Calculated properties

C22H16O (P-1) by r²SCAN+SOC -> valence spin splitting 0.00 meV, valence spin splitting coefficient α 0.00 eV Å, conduction spin splitting 0.00 meV, conduction spin splitting coefficient α 0.00 eV Å
Fr4HgBi2 (R-3m) by HSE06 -> calculated band gap 0.6 eV
Co3Ni2Ir4 (C2/m) by r2SCAN -> magnetisation 0.95 T, spin polarisation at Fermi level -22 %
Ta4AlC2 (Cmcm) by r2SCAN -> bulk modulus 240 GPa
RbSc5Te8 (C2/m) by HSE06+SOC -> undoped carriers of each sign (600 K) 5.3e+16 per cm³, undoped carriers of each sign (900 K) 1.2e+18 per cm³
Sc4IrZn (F-43m) by r2SCAN -> unscreened plasma energy of free electrons 1.46 eV, lowest plasmon 12.82 eV, sunlight absorbed by an opaque piece 43 %, daylight through a 10 nm film 18 %, mean interband ε2 from 800 to 2500 nm 36
FeZrSbO6 (P312) by r²SCAN+U -> mean Bader charge (Fe) 1.95 e, mean Bader charge (Zr) 2.76 e, mean Bader charge (Sb) 3.08 e, mean Bader charge (O) -1.30 e
HfTi2O (Cmmm), (100) surface, 4.6 Å film by r²SCAN+D3(BJ) -> surface energy 2.3 J/m²
alpha-quartz GeO2 (P3121), Hf on Ge's site next to Y on Ge's site by HSE06 (remark: the host may rearrange around Hf_Ge–Y_Ge(+2); Y_Ge can rearrange into a lower defect; the host may rearrange around Y_Ge(+2); a lower state of Y_Ge(+2) may be missing) -> binding energy (positive if they attract) (Fermi level at the host's own trapped hole's level) 0.28 eV
CoFeSc2GaO7 (Pmma) by r²SCAN+U -> energy above competing phases 35 meV/atom
ordered Cd0.5Zn0.5Te (R3m) by HSE06+SOC -> undoped Seebeck coefficient (a, 900 K) -455 μV/K, undoped Seebeck coefficient (c, 900 K) -560 μV/K
Rh2FeIn (P4/mmm) by r2SCAN -> interband ε2 (0.5 eV) 35, interband ε2 (0.75 eV) 25, interband ε2 (1 eV) 24, interband ε2 (1.25 eV) 27, interband ε2 (1.5 eV) 36, interband ε2 (2 eV) 31
ScZn2Si2 (C2/m) by r2SCAN (remark: metallic, and in good metals electrons carry most of the heat) -> bulk over shear modulus 1.80, longitudinal sound speed 5.76 km/s, transverse sound speed 3.26 km/s, mean sound speed 3.62 km/s, Debye temperature 421 K, minimum lattice thermal conductivity 1.0 W/(m K)
hexagonal SrP(10-10) with a cubic Ag(110) overlayer by r²SCAN+rVV10 (remark: this method failed a lab check: work of separation) -> work of separation 1.55 J/m²
CePuAl4 (F-43m) by r2SCAN -> net magnetic moment 1.2 μB per atom
In2GaSe2S (P3m1) by r²SCAN+D4 (remark: doubtful: it includes the strain energy of another functional's geometry) -> formation energy -0.7 eV per atom